First-principles data

r²SCAN predicts that AuYC (P63/mmc) has a V/N of 16.5 Å³/atom.
r²SCAN gives Al5CuMg3 (P-3m1) a V/N of 17.4 Å³/atom.